Computed values

Calculations on electrons in CuGeAsS (R3m) with r²SCAN + spin-orbit coupling (remark: The undoped crystal's own electrons and holes change the coefficient by 10 μV/K or more up to 10¹⁹ per cm³ at 300 K, up to 10²⁰ at 600 K and up to 10²⁰ at 900 K, and the second set's often at heavier doping and lower temperature too. Those values hang on the overlap, and on giving electrons and holes the same relaxation time. r2SCAN can close a real gap. HSE06 gives these bands a gap of 0.40 eV) yield a Seebeck coefficient at 600 K and a carrier concentration of 1e+18 cm⁻³ of -77 uV/K, a Seebeck coefficient at 600 K and a carrier concentration of 1e+19 cm⁻³ of -84 uV/K, a Seebeck coefficient at 600 K and a carrier concentration of 1e+20 cm⁻³ of -116 uV/K and a Seebeck coefficient at 600 K and a carrier concentration of 1e+21 cm⁻³ of -56 uV/K.

With r²SCAN + spin-orbit coupling, we obtain for holes in K2PtBr4 (P4/mmm) (remark: The undoped crystal's own electrons and holes change the coefficient by 10 μV/K or more up to 10¹⁸ per cm³ at 900 K, and the second set's often at heavier doping and lower temperature too. Those values hang on the gap, and on giving electrons and holes the same relaxation time. r2SCAN usually makes a gap too narrow. HSE06 gives these bands a gap of 2.53 eV) a Seebeck coefficient at 600 K and a carrier concentration of 1e+18 cm⁻³ of 763 uV/K, a Seebeck coefficient at 600 K and a carrier concentration of 1e+19 cm⁻³ of 564 uV/K, a Seebeck coefficient at 600 K and a carrier concentration of 1e+20 cm⁻³ of 367 uV/K and a Seebeck coefficient at 600 K and a carrier concentration of 1e+21 cm⁻³ of 177 uV/K.

With HSE06 + spin-orbit coupling, we obtain for holes in BiInSe2 (C2/m) a Seebeck coefficient at 600 K and a carrier concentration of 1e+18 cm⁻³ of 29 uV/K, a Seebeck coefficient at 600 K and a carrier concentration of 1e+19 cm⁻³ of 31 uV/K, a Seebeck coefficient at 600 K and a carrier concentration of 1e+20 cm⁻³ of 42 uV/K and a Seebeck coefficient at 600 K and a carrier concentration of 1e+21 cm⁻³ of 13 uV/K.

Calculations on electrons in Na4Ti5O12 (C2/m) with HSE06 + spin-orbit coupling yield a Seebeck coefficient at 600 K and a carrier concentration of 1e+18 cm⁻³ of -780 uV/K, a Seebeck coefficient at 600 K and a carrier concentration of 1e+19 cm⁻³ of -581 uV/K, a Seebeck coefficient at 600 K and a carrier concentration of 1e+20 cm⁻³ of -383 uV/K and a Seebeck coefficient at 600 K and a carrier concentration of 1e+21 cm⁻³ of -185 uV/K.

Calculations on electrons in Ca6ZrS8 (Fm-3m) with r²SCAN + spin-orbit coupling yield a Seebeck coefficient at 600 K and a carrier concentration of 1e+18 cm⁻³ of -665 uV/K, a Seebeck coefficient at 600 K and a carrier concentration of 1e+19 cm⁻³ of -467 uV/K, a Seebeck coefficient at 600 K and a carrier concentration of 1e+20 cm⁻³ of -274 uV/K and a Seebeck coefficient at 600 K and a carrier concentration of 1e+21 cm⁻³ of -107 uV/K.

Calculations on holes in SrSi7N10 (Pc) with r²SCAN + spin-orbit coupling yield a Seebeck coefficient at 600 K and a carrier concentration of 1e+18 cm⁻³ of 724 uV/K, a Seebeck coefficient at 600 K and a carrier concentration of 1e+19 cm⁻³ of 526 uV/K, a Seebeck coefficient at 600 K and a carrier concentration of 1e+20 cm⁻³ of 329 uV/K and a Seebeck coefficient at 600 K and a carrier concentration of 1e+21 cm⁻³ of 141 uV/K.

With r²SCAN + spin-orbit coupling, we obtain for electrons in TiP2S6 (Fdd2) (remark: The undoped crystal's own electrons and holes change the coefficient by 10 μV/K or more up to 10¹⁸ per cm³ at 900 K, and the second set's often at heavier doping and lower temperature too. Those values hang on the gap, and on giving electrons and holes the same relaxation time. r2SCAN usually makes a gap too narrow. HSE06 gives these bands a gap of 2.38 eV) a Seebeck coefficient at 600 K and a carrier concentration of 1e+18 cm⁻³ of -763 uV/K, a Seebeck coefficient at 600 K and a carrier concentration of 1e+19 cm⁻³ of -565 uV/K, a Seebeck coefficient at 600 K and a carrier concentration of 1e+20 cm⁻³ of -366 uV/K and a Seebeck coefficient at 600 K and a carrier concentration of 1e+21 cm⁻³ of -167 uV/K.

With HSE06 + spin-orbit coupling, we obtain for holes in Ba2RuH6 (Fm-3m) (remark: The holes are so heavy that they may hop rather than move in bands, which the calculation assumes) a Seebeck coefficient at 600 K and a carrier concentration of 1e+18 cm⁻³ of 837 uV/K, a Seebeck coefficient at 600 K and a carrier concentration of 1e+19 cm⁻³ of 638 uV/K, a Seebeck coefficient at 600 K and a carrier concentration of 1e+20 cm⁻³ of 441 uV/K and a Seebeck coefficient at 600 K and a carrier concentration of 1e+21 cm⁻³ of 249 uV/K.

With HSE06 + spin-orbit coupling, we obtain for holes in ZnIn2SnSb4 (I-42m) a Seebeck coefficient at 600 K and a carrier concentration of 1e+18 cm⁻³ of 138 uV/K, a Seebeck coefficient at 600 K and a carrier concentration of 1e+19 cm⁻³ of 283 uV/K and a Seebeck coefficient at 600 K and a carrier concentration of 1e+20 cm⁻³ of 125 uV/K.

Calculations on holes in La2O2Te (I4/mmm) with HSE06 + spin-orbit coupling yield a Seebeck coefficient at 600 K and a carrier concentration of 1e+18 cm⁻³ of 672 uV/K, a Seebeck coefficient at 600 K and a carrier concentration of 1e+19 cm⁻³ of 476 uV/K, a Seebeck coefficient at 600 K and a carrier concentration of 1e+20 cm⁻³ of 295 uV/K and a Seebeck coefficient at 600 K and a carrier concentration of 1e+21 cm⁻³ of 140 uV/K.

With HSE06 + spin-orbit coupling, we obtain for holes in Y3CuSnS7 (P6_3) a Seebeck coefficient at 600 K and a carrier concentration of 1e+18 cm⁻³ of 651 uV/K, a Seebeck coefficient at 600 K and a carrier concentration of 1e+19 cm⁻³ of 453 uV/K, a Seebeck coefficient at 600 K and a carrier concentration of 1e+20 cm⁻³ of 259 uV/K and a Seebeck coefficient at 600 K and a carrier concentration of 1e+21 cm⁻³ of 88 uV/K.

Calculations on electrons in BaMgO2 (P3_121) with HSE06 + spin-orbit coupling yield a Seebeck coefficient at 600 K and a carrier concentration of 1e+18 cm⁻³ of -479 uV/K, a Seebeck coefficient at 600 K and a carrier concentration of 1e+19 cm⁻³ of -284 uV/K and a Seebeck coefficient at 600 K and a carrier concentration of 1e+20 cm⁻³ of -114 uV/K.

With HSE06 + spin-orbit coupling, we obtain for holes in Nb3Sb2Te5 (I-43m) a Seebeck coefficient at 600 K and a carrier concentration of 1e+18 cm⁻³ of 709 uV/K, a Seebeck coefficient at 600 K and a carrier concentration of 1e+19 cm⁻³ of 511 uV/K, a Seebeck coefficient at 600 K and a carrier concentration of 1e+20 cm⁻³ of 313 uV/K and a Seebeck coefficient at 600 K and a carrier concentration of 1e+21 cm⁻³ of 125 uV/K.

With r²SCAN + spin-orbit coupling, we obtain for holes in Sr3P6O6N8 (P-3) a Seebeck coefficient at 600 K and a carrier concentration of 1e+18 cm⁻³ of 672 uV/K, a Seebeck coefficient at 600 K and a carrier concentration of 1e+19 cm⁻³ of 473 uV/K, a Seebeck coefficient at 600 K and a carrier concentration of 1e+20 cm⁻³ of 275 uV/K and a Seebeck coefficient at 600 K and a carrier concentration of 1e+21 cm⁻³ of 86 uV/K.

Calculations on electrons in Ba2CaO3 (P-3m1) with r²SCAN + spin-orbit coupling yield a Seebeck coefficient at 600 K and a carrier concentration of 1e+18 cm⁻³ of -613 uV/K, a Seebeck coefficient at 600 K and a carrier concentration of 1e+19 cm⁻³ of -416 uV/K, a Seebeck coefficient at 600 K and a carrier concentration of 1e+20 cm⁻³ of -224 uV/K and a Seebeck coefficient at 600 K and a carrier concentration of 1e+21 cm⁻³ of -73 uV/K.

Calculations on electrons in BaSr4O5 (C2/m) with HSE06 + spin-orbit coupling yield a Seebeck coefficient at 600 K and a carrier concentration of 1e+18 cm⁻³ of -601 uV/K, a Seebeck coefficient at 600 K and a carrier concentration of 1e+19 cm⁻³ of -404 uV/K, a Seebeck coefficient at 600 K and a carrier concentration of 1e+20 cm⁻³ of -216 uV/K and a Seebeck coefficient at 600 K and a carrier concentration of 1e+21 cm⁻³ of -72 uV/K.

With HSE06 + spin-orbit coupling, we obtain for holes in BaSn2O3 (Imma) a Seebeck coefficient at 600 K and a carrier concentration of 1e+18 cm⁻³ of 575 uV/K, a Seebeck coefficient at 600 K and a carrier concentration of 1e+19 cm⁻³ of 378 uV/K, a Seebeck coefficient at 600 K and a carrier concentration of 1e+20 cm⁻³ of 193 uV/K and a Seebeck coefficient at 600 K and a carrier concentration of 1e+21 cm⁻³ of 49 uV/K.

Calculations on holes in ordered ZnGe0.5Si0.5N2 (I-4) with r²SCAN + spin-orbit coupling yield a Seebeck coefficient at 600 K and a carrier concentration of 1e+18 cm⁻³ of 830 uV/K, a Seebeck coefficient at 600 K and a carrier concentration of 1e+19 cm⁻³ of 632 uV/K, a Seebeck coefficient at 600 K and a carrier concentration of 1e+20 cm⁻³ of 434 uV/K and a Seebeck coefficient at 600 K and a carrier concentration of 1e+21 cm⁻³ of 238 uV/K.

Calculations on holes in α-V2O5 with r²SCAN + spin-orbit coupling yield a Seebeck coefficient at 600 K and a carrier concentration of 1e+18 cm⁻³ of 796 uV/K, a Seebeck coefficient at 600 K and a carrier concentration of 1e+19 cm⁻³ of 598 uV/K, a Seebeck coefficient at 600 K and a carrier concentration of 1e+20 cm⁻³ of 400 uV/K and a Seebeck coefficient at 600 K and a carrier concentration of 1e+21 cm⁻³ of 211 uV/K.

With r²SCAN + spin-orbit coupling, we obtain for electrons in TaVO5 (P2_1/c) a Seebeck coefficient at 600 K and a carrier concentration of 1e+18 cm⁻³ of -574 uV/K, a Seebeck coefficient at 600 K and a carrier concentration of 1e+19 cm⁻³ of -378 uV/K, a Seebeck coefficient at 600 K and a carrier concentration of 1e+20 cm⁻³ of -194 uV/K and a Seebeck coefficient at 600 K and a carrier concentration of 1e+21 cm⁻³ of -40 uV/K.

With r²SCAN+U + spin-orbit coupling, we obtain for holes in Li2NiO2 (Immm) a Seebeck coefficient at 600 K and a carrier concentration of 1e+18 cm⁻³ of 831 uV/K, a Seebeck coefficient at 600 K and a carrier concentration of 1e+19 cm⁻³ of 632 uV/K, a Seebeck coefficient at 600 K and a carrier concentration of 1e+20 cm⁻³ of 435 uV/K and a Seebeck coefficient at 600 K and a carrier concentration of 1e+21 cm⁻³ of 245 uV/K.

With HSE06 + spin-orbit coupling, we obtain for holes in CuInMo2O8 (C2/c) a Seebeck coefficient at 600 K and a carrier concentration of 1e+18 cm⁻³ of 742 uV/K, a Seebeck coefficient at 600 K and a carrier concentration of 1e+19 cm⁻³ of 543 uV/K, a Seebeck coefficient at 600 K and a carrier concentration of 1e+20 cm⁻³ of 345 uV/K and a Seebeck coefficient at 600 K and a carrier concentration of 1e+21 cm⁻³ of 149 uV/K.

With HSE06 + spin-orbit coupling, we obtain for electrons in BaTiGeO5 (C2/c) a Seebeck coefficient at 600 K and a carrier concentration of 1e+18 cm⁻³ of -692 uV/K, a Seebeck coefficient at 600 K and a carrier concentration of 1e+19 cm⁻³ of -494 uV/K, a Seebeck coefficient at 600 K and a carrier concentration of 1e+20 cm⁻³ of -302 uV/K and a Seebeck coefficient at 600 K and a carrier concentration of 1e+21 cm⁻³ of -132 uV/K.

With r²SCAN + spin-orbit coupling, we obtain for holes in SnS2 (Fd-3m) a Seebeck coefficient at 600 K and a carrier concentration of 1e+18 cm⁻³ of 827 uV/K, a Seebeck coefficient at 600 K and a carrier concentration of 1e+19 cm⁻³ of 628 uV/K, a Seebeck coefficient at 600 K and a carrier concentration of 1e+20 cm⁻³ of 430 uV/K and a Seebeck coefficient at 600 K and a carrier concentration of 1e+21 cm⁻³ of 233 uV/K.

With HSE06 + spin-orbit coupling, we obtain for electrons in silinaite (NaLiSi2O5·2H2O) a Seebeck coefficient at 600 K and a carrier concentration of 1e+18 cm⁻³ of -498 uV/K, a Seebeck coefficient at 600 K and a carrier concentration of 1e+19 cm⁻³ of -302 uV/K and a Seebeck coefficient at 600 K and a carrier concentration of 1e+20 cm⁻³ of -127 uV/K.

Calculations on holes in ordered Cd0.5Zn0.5Se (R3m) with r²SCAN + spin-orbit coupling yield a Seebeck coefficient at 600 K and a carrier concentration of 1e+18 cm⁻³ of 582 uV/K, a Seebeck coefficient at 600 K and a carrier concentration of 1e+19 cm⁻³ of 387 uV/K, a Seebeck coefficient at 600 K and a carrier concentration of 1e+20 cm⁻³ of 215 uV/K and a Seebeck coefficient at 600 K and a carrier concentration of 1e+21 cm⁻³ of 88 uV/K.

With r²SCAN + spin-orbit coupling, we obtain for electrons in HgBeTe2 (Cm) (remark: The undoped crystal's own electrons and holes change the coefficient by 10 μV/K or more up to 10¹⁸ per cm³ at 900 K, and the second set's often at heavier doping and lower temperature too. Those values hang on the gap, and on giving electrons and holes the same relaxation time. r2SCAN usually makes a gap too narrow. HSE06 gives these bands a gap of 1.37 eV) a Seebeck coefficient at 600 K and a carrier concentration of 1e+18 cm⁻³ of -598 uV/K, a Seebeck coefficient at 600 K and a carrier concentration of 1e+19 cm⁻³ of -402 uV/K, a Seebeck coefficient at 600 K and a carrier concentration of 1e+20 cm⁻³ of -218 uV/K and a Seebeck coefficient at 600 K and a carrier concentration of 1e+21 cm⁻³ of -73 uV/K.

With r²SCAN + spin-orbit coupling, we obtain for holes in SrH2 (P6_3/mmc) a Seebeck coefficient at 600 K and a carrier concentration of 1e+18 cm⁻³ of 505 uV/K, a Seebeck coefficient at 600 K and a carrier concentration of 1e+19 cm⁻³ of 309 uV/K and a Seebeck coefficient at 600 K and a carrier concentration of 1e+20 cm⁻³ of 128 uV/K.

Calculations on holes in Zr3Ni2Pd2Sb4 (Pm) with HSE06 + spin-orbit coupling yield a Seebeck coefficient at 600 K and a carrier concentration of 1e+18 cm⁻³ of -20 uV/K, a Seebeck coefficient at 600 K and a carrier concentration of 1e+19 cm⁻³ of -20 uV/K, a Seebeck coefficient at 600 K and a carrier concentration of 1e+20 cm⁻³ of -18 uV/K and a Seebeck coefficient at 600 K and a carrier concentration of 1e+21 cm⁻³ of 5 uV/K.

Calculations on electrons in MgAgAs-type ScAuSn with HSE06 + spin-orbit coupling yield a Seebeck coefficient at 600 K and a carrier concentration of 1e+18 cm⁻³ of -39 uV/K, a Seebeck coefficient at 600 K and a carrier concentration of 1e+19 cm⁻³ of -114 uV/K, a Seebeck coefficient at 600 K and a carrier concentration of 1e+20 cm⁻³ of -216 uV/K and a Seebeck coefficient at 600 K and a carrier concentration of 1e+21 cm⁻³ of -76 uV/K.

With r²SCAN + spin-orbit coupling, we obtain for holes in AgMgF3 (R-3c) (remark: The holes are so heavy that they may hop rather than move in bands, which the calculation assumes) a Seebeck coefficient at 600 K and a carrier concentration of 1e+18 cm⁻³ of 925 uV/K, a Seebeck coefficient at 600 K and a carrier concentration of 1e+19 cm⁻³ of 727 uV/K, a Seebeck coefficient at 600 K and a carrier concentration of 1e+20 cm⁻³ of 528 uV/K and a Seebeck coefficient at 600 K and a carrier concentration of 1e+21 cm⁻³ of 330 uV/K.

With HSE06 + spin-orbit coupling, we obtain for electrons in Cd4SiS6 (Cc) a Seebeck coefficient at 600 K and a carrier concentration of 1e+18 cm⁻³ of -394 uV/K, a Seebeck coefficient at 600 K and a carrier concentration of 1e+19 cm⁻³ of -205 uV/K and a Seebeck coefficient at 600 K and a carrier concentration of 1e+20 cm⁻³ of -69 uV/K.